r2SCAN meta-GGA predicts that tetragonal SnLaCa2N in P4/mmm has a Ca 3d contribution to N(E_F) in states per eV per Ca atom of 0.011, a La 5d contribution to N(E_F) in states per eV per La atom of 0.036, a La 4f contribution to N(E_F) in states per eV per La atom of 0.007, a Sn 5s contribution to N(E_F) in states per eV per Sn atom of 0.00, a Sn 5p contribution to N(E_F) in states per eV per Sn atom of 0.052 and a N 2p contribution to N(E_F) in states per eV per N atom of 0.002.
r2SCAN meta-GGA gives cubic Ni20Sc3B6 in Fm-3m a Sc 3d contribution to N(E_F) in states per eV per Sc atom of 0.28, a Ni 3d contribution to N(E_F) in states per eV per Ni atom of 0.59 and a B 2p contribution to N(E_F) in states per eV per B atom of 0.31.
r2SCAN meta-GGA gives rhombohedral Cr3Zr in R-3m a Zr 4d contribution to N(E_F) in states per eV per Zr atom of 0.60 and a Cr 3d contribution to N(E_F) in states per eV per Cr atom of 0.40.
r2SCAN+rVV10 gives tetragonal CaSbSe2F in P4/nmm a Ca 3d contribution to N(E_F) in states per eV per Ca atom of 0.001, a Sb 5s contribution to N(E_F) in states per eV per Sb atom of 0.004, a Sb 5p contribution to N(E_F) in states per eV per Sb atom of 0.024, a Se 4p contribution to N(E_F) in states per eV per Se atom of 0.007 and a F 2p contribution to N(E_F) in states per eV per F atom of 0.00.
r2SCAN meta-GGA predicts that rhombohedral ZnPd2NiSc4 in R-3m has a Sc 3d contribution to N(E_F) in states per eV per Sc atom of 0.75, a Ni 3d contribution to N(E_F) in states per eV per Ni atom of 0.68, a Pd 4d contribution to N(E_F) in states per eV per Pd atom of 0.22 and a Zn 3d contribution to N(E_F) in states per eV per Zn atom of 0.011.
r2SCAN+rVV10 gives tetragonal Ga2InTe4 in P-42m an In 5s contribution to N(E_F) in states per eV per In atom of 0.12, an In 5p contribution to N(E_F) in states per eV per In atom of 0.083, a Ga 4s contribution to N(E_F) in states per eV per Ga atom of 0.36, a Ga 4p contribution to N(E_F) in states per eV per Ga atom of 0.17, a Te 5s contribution to N(E_F) in states per eV per Te atom of 0.038 and a Te 5p contribution to N(E_F) in states per eV per Te atom of 0.27.
r2SCAN meta-GGA gives W3Mo8 in C2/m a W 5d contribution to N(E_F) in states per eV per W atom of 0.37 and a Mo 4d contribution to N(E_F) in states per eV per Mo atom of 0.46.
r2SCAN meta-GGA predicts that La4Rh3 in R-3m has a La 5d contribution to N(E_F) in states per eV per La atom of 0.37, a La 4f contribution to N(E_F) in states per eV per La atom of 0.041 and a Rh 4d contribution to N(E_F) in states per eV per Rh atom of 0.16.
r2SCAN meta-GGA gives Sr2Cu3 in Cmcm a Sr 4d contribution to N(E_F) in states per eV per Sr atom of 0.56 and a Cu 3d contribution to N(E_F) in states per eV per Cu atom of 0.062.
r2SCAN meta-GGA gives tetragonal AuPt3Y2Si4 in P-4m2 an Y 4d contribution to N(E_F) in states per eV per Y atom of 0.56, a Pt 5d contribution to N(E_F) in states per eV per Pt atom of 0.20, an Au 5d contribution to N(E_F) in states per eV per Au atom of 0.13 and a Si 3p contribution to N(E_F) in states per eV per Si atom of 0.29.
r2SCAN+rVV10 predicts that BaYbPBr in R3m has a Ba 5d contribution to N(E_F) in states per eV per Ba atom of 0.054, an Yb 5d contribution to N(E_F) in states per eV per Yb atom of 0.034, an Yb 4f contribution to N(E_F) in states per eV per Yb atom of 3.05, a P 3p contribution to N(E_F) in states per eV per P atom of 0.020 and a Br 4p contribution to N(E_F) in states per eV per Br atom of 0.005.
r2SCAN meta-GGA gives BaIn in I4/mmm a Ba 5d contribution to N(E_F) in states per eV per Ba atom of 0.53, an In 5s contribution to N(E_F) in states per eV per In atom of 0.030 and an In 5p contribution to N(E_F) in states per eV per In atom of 0.91.
r2SCAN meta-GGA predicts that orthorhombic CoNb2Si2 in Immm has a Nb 4d contribution to N(E_F) in states per eV per Nb atom of 0.66, a Co 3d contribution to N(E_F) in states per eV per Co atom of 1.15 and a Si 3p contribution to N(E_F) in states per eV per Si atom of 0.12.
r2SCAN meta-GGA gives EuPt4Ag in F-43m a Eu 5d contribution to N(E_F) in states per eV per Eu atom of 0.47, a Eu 4f contribution to N(E_F) in states per eV per Eu atom of 2.02, a Pt 5d contribution to N(E_F) in states per eV per Pt atom of 0.60 and an Ag 4d contribution to N(E_F) in states per eV per Ag atom of 0.024.
r2SCAN meta-GGA gives orthorhombic ordered Ti3In0.25Ga0.75 in Pmmm a Ti 3d contribution to N(E_F) in states per eV per Ti atom of 1.02, an In 5s contribution to N(E_F) in states per eV per In atom of 0.020, an In 5p contribution to N(E_F) in states per eV per In atom of 0.32, a Ga 4s contribution to N(E_F) in states per eV per Ga atom of 0.019 and a Ga 4p contribution to N(E_F) in states per eV per Ga atom of 0.24.
r2SCAN meta-GGA predicts that orthorhombic GaCu6Ge in Pmm2 has a Cu 3d contribution to N(E_F) in states per eV per Cu atom of 0.11, a Ga 4s contribution to N(E_F) in states per eV per Ga atom of 0.093, a Ga 4p contribution to N(E_F) in states per eV per Ga atom of 0.45, a Ge 4s contribution to N(E_F) in states per eV per Ge atom of 0.083 and a Ge 4p contribution to N(E_F) in states per eV per Ge atom of 0.44.